Formula	Space group	Method	min. optical phonon freq. at Γ (imag. as negative) [cm^-1]
GaAlN₂O₈	No. 5	SevenNet-0 (machine-learned potential)	90.74